| Crystal | Symmetry | Method | Remark | Result |
|---|---|---|---|---|
| KScSe2 | R3m | DFT (PBEsol) | - | unit cell volume (hexagonal axes) 304.9 Å³; number of atoms in the cell 12 |
| ZnPtAl5 | P4/mmm | DFT (PBEsol) | - | unit cell volume (7 atoms) 116.1 Å³ |
| Hf2SnGeO8 | Immm | DFT (PBEsol) | - | volume of the unit cell 279.8 Å³; number of formula units Z 2; volume per atom 11.66 Å³ |
| LiVS2 | P-3m1 | r2SCAN meta-GGA | not the ground state | unit cell volume (4 atoms) 63.77 Å³; volume per atom 15.94 Å³ |
| PtLi3 | Pmmm | r2SCAN meta-GGA | - | cell volume V (Z = 1) 58.05 Å³ |
| SrHfTeO6 | P312 | PBE0 | - | unit-cell volume (Z = 1) 132.4 Å³ |
| NiLi7 | Fm-3m | PET-OMat-S (machine-learned potential) | - | cell volume V (Z = 4) 507.7 Å³ |
| W2Al2S7O | Imm2 | PET-OMAD-S (machine-learned potential) | - | unit cell volume 413.6 Å³; number of formula units Z 2 |
| ordered ZnS0.6Se0.2Te0.2 | Imm2 | PET-OMat-S (machine-learned potential) | - | volume of the conventional unit cell (20 atoms) 452.0 Å³ |
| ordered CsPbI1.5Cl0.5Br | Fmmm | DFT (PBEsol) | - | volume of the conventional unit cell (40 atoms) 1743 Å³ |
| Gd3NbO7 | Cmcm | r2SCAN meta-GGA | - | conventional cell volume (44 atoms) 600.6 Å³ |
| CuIn3P2Te2 | P-4m2 | PET-MAD-S 1.6 (machine-learned potential) | - | unit cell volume 223.0 Å³; number of atoms in the cell 8; volume per atom 27.87 Å³ |